Simulation summary

BaGeLi2SSe2Te [Cm] was studied in PBEsol, where its volume of the unit cell equals 410.7 Å³ and its number of formula units Z equals 2.
Within r2SCAN, GeNiSm [Pnma] is found to have a volume of the unit cell of 221.3 Å³ and a number of formula units Z of 4.
Within MACE-MPA-0 (machine-learned potential), As2CdSn [R-3m] is found to have a volume of the unit cell (hexagonal axes) of 278.6 Å³, a number of atoms in the cell of 12 and a volume per atom of 23.22 Å³.
Within r2SCAN, Ca2LaN5Ti2 [I4/mmm] is found to have a volume of the unit cell (Z = 2) of 290.2 Å³.
Mg4SSe3 [R3m] was studied in LDA, where its volume of the unit cell (hexagonal axes) equals 588.3 Å³, its number of formula units Z equals 3 and its volume per atom equals 24.51 Å³.
ordered Ga0.5Al1.5NBi [Cmm2] was studied in r2SCAN+D3(BJ)+SOC, where its volume of the unit cell (16 atoms) equals 313.3 Å³.
Within PBEsol, BeGeP4SnZn [I-4] is found to have a volume of the unit cell (Z = 2) of 313.4 Å³ and a volume per atom of 19.59 Å³.
Within HSE06, Cu7Ni5 [Cmmm] (remark: doubtful) is found to have a volume of the unit cell of 278.5 Å³ and a number of atoms in the cell of 24.
Ba2H3I [P-3m1] was studied in HSE06, where its volume of the unit cell (Z = 1) equals 141.8 Å³ and its volume per atom equals 23.63 Å³.
Cs2HNiO5P [P2_1/m] was studied in r2SCAN, where its volume of the unit cell equals 387.4 Å³ and its number of formula units Z equals 2.
InGa4P3As2 [I-4m2] was studied in mBEEF, where its volume of the unit cell equals 447.1 Å³, its number of formula units Z equals 2 and its volume per atom equals 22.36 Å³.
Within r2SCAN, B2In4P5Sb [P3m1] is found to have a volume of the unit cell of 266.8 Å³ and a number of formula units Z of 1.
Within PET-OMat-S+D3(BJ) (machine-learned potential), ordered Zr0.25Ti0.75NCl [Cmm2] is found to have a volume of the unit cell of 411.8 Å³ and a number of atoms in the cell of 24.
MgY2 [I4/mmm] was studied in HSE06, where its volume of the unit cell equals 178.9 Å³ and its number of atoms in the cell equals 6.
Within HSE06, CsRbAuF6 [Cm] is found to have a volume of the unit cell of 344.0 Å³ and a number of atoms in the cell of 18.
BFe2Ga2Y [P4/mmm] was studied in r2SCAN, where its volume of the unit cell (Z = 1) equals 87.42 Å³.